First-principles data

- tetragonal magnesium cadmium mercury telluride (MgCdHg2Te4) (P4mm, #99): PBEsol cell volume V 216.2 Å³, number of atoms in the cell 8
- monoclinic Cs4P2O7 (Cm, #8): r²SCAN unit cell volume 606.3 Å³, number of atoms in the cell 26
- cubic cesium sodium aluminum bromide (Cs2NaAlBr6) (Fm-3m, #225): r2SCAN+D3(BJ)-ATM unit cell volume 1268 Å³, number of formula units Z 4
- CuP3O8 (C2/m): SevenNet-0+D3(BJ) (machine-learned potential) (remark: doubtful: it relaxed to a cell whose proportions differ from the given one's by over 8%) unit cell volume 281.4 Å³, number of formula units Z 2
- VZn3 (Pm-3m): PBEsol conventional cell volume 53.39 Å³, number of atoms in the cell 4
- Sc2InGaN4 (Pmm2): r²SCAN volume of the conventional unit cell 90.56 Å³, number of atoms in the cell 8
- monoclinic Nb-Ni-Ru compound Nb8Ni3Ru (C2/m, #12): PBEsol volume of the conventional unit cell (24 atoms) 369.9 Å³
- Ca3CoO (Pm-3m): PET-OMat-S (machine-learned potential) cell volume (5 atoms) 110.9 Å³
- MoTe2 (C2/m): r2SCAN+D4 unit cell volume (Z = 4) 317.4 Å³, volume per atom 26.45 Å³
- monoclinic Mn-Fe-Pt-Ni compound Mn2FePtNi8 (Cm, #8): PBEsol unit cell volume (24 atoms) 269.4 Å³, volume per atom 11.22 Å³
- tetragonal lutetium manganese gallium silicide (LuMn6GaSi5) (P4mm, #99): r²SCAN volume of the unit cell 176.0 Å³, number of atoms in the cell 13
- Mn2Fe2InGa3 (Fmmm): r²SCAN (remark: not the ground state; doubtful) conventional cell volume 466.1 Å³, number of formula units Z 4
- monoclinic Co-Pd-Pt compound CoPd2Pt (P2/m, #10): PBEsol unit-cell volume (Z = 1) 55.27 Å³
- orthorhombic AuYOS (Cmme, #67): r²SCAN unit cell volume (Z = 4) 282.3 Å³
- hexagonal Fe3Ti3Si2B (P-62m, #189): r²SCAN unit-cell volume (9 atoms) 109.1 Å³
- rhombohedral CrCl3·6H2O (R-3c, #167): r2SCAN+U+rVV10 unit cell volume (hexagonal axes, 132 atoms) 1407 Å³, volume per atom 10.66 Å³
- orthorhombic nickel palladium silicide (NiPdSi2) (Pmc21, #26): PBE cell volume V (Z = 2) 109.1 Å³, volume per atom 13.64 Å³
- tetragonal AlLiSiSe4 (I-4, #82): r2SCAN+D3(BJ)+SOC unit cell volume 329.6 Å³, number of atoms in the cell 14
- WO3 (P4/nmm): PET-OMAD-S (machine-learned potential) cell volume V 111.3 Å³, number of formula units Z 2, volume per atom 13.91 Å³
- monoclinic lanthanum lutetium scandium oxide (LaLu5Sc2O12) (Cm, #8): r²SCAN unit cell volume 536.2 Å³, number of formula units Z 2, volume per atom 13.41 Å³
- monoclinic ZnPSeS2 (C2/m, #12): optB88-vdW volume of the unit cell (20 atoms) 429.8 Å³, volume per atom 21.49 Å³
- FeNi2B (Pnma): r²SCAN unit-cell volume 152.5 Å³, number of formula units Z 4
- rhombohedral tantalum vanadium nitride (Ta2VN3) (R32, #155): PET-MAD-S 1.6 (machine-learned potential) conventional cell volume (hexagonal axes) 183.0 Å³, number of atoms in the cell 18
- orthorhombic iridium nickel germanide (IrNiGe2) (Pmn21, #31): MACE-MPA-0 (machine-learned potential) volume of the conventional unit cell 119.4 Å³, number of atoms in the cell 8
- orthorhombic WRb2ClI2Br3 (Fmm2, #42): PBEsol cell volume V 1190 Å³, number of atoms in the cell 36
- triclinic barium lead chromium oxide (BaPbCr2O5) (P-1, #2): r2SCAN+U volume of the unit cell 810.5 Å³, number of formula units Z 6
- monoclinic NbTaSb2O10 (Pm, #6): PET-MAD-S 1.6 (machine-learned potential) cell volume V 192.4 Å³, number of atoms in the cell 14, volume per atom 13.74 Å³
- trigonal cadmium zinc selenide (Cd2ZnSe3) (P3m1, #156): MACE-MPA-0 (machine-learned potential) unit cell volume (6 atoms) 167.8 Å³
- YCu4ZnGa2 (R-3m): r²SCAN unit cell volume (hexagonal axes, 24 atoms) 364.8 Å³
- V3NbC4 (Cmmm): r²SCAN volume of the unit cell (16 atoms) 152.9 Å³
- Mo2Sn3Sb (Fmm2): SOGGA11 unit cell volume (Z = 4) 507.9 Å³
- In2PAs (P-6m2): GFN1-xTB (tight binding) (remark: doubtful: it relaxed to a cell whose proportions differ from the given one's by over 8%) unit cell volume 79.69 Å³, number of formula units Z 1